Calculated properties

| Formula | Symmetry | Case | Functional | Surface EA [eV] |
|---|---|---|---|---|
| Fe2TiO5 | Cmcm | (001) surface, ending in Fe over O, from the bulk band edges | r2SCAN+U | 3.28 |